First-principles data

Crystal  Symmetry  Case  Method  E$_f$ [eV]
monoclinic Sc$_7$GaN$_8$  #12  neutral Sc vacancy (V$_{\mathrm{Sc}}$) (site 2 of 4), 32-site supercell, all Δμ = 0 relative to the elemental phases  r2SCAN+D3(BJ)-ATM  10.34